tetragonal NiSiP2 (P-4m2), (001) plane strained biaxially by -1% | DFT (r2SCAN) | strain perpendicular to the (001) plane: 0.979 %
K2NiF4-type La2NiO4, (001) plane strained biaxially by +2% | DFT (r2SCAN) | strain perpendicular to the (001) plane: -1.503 %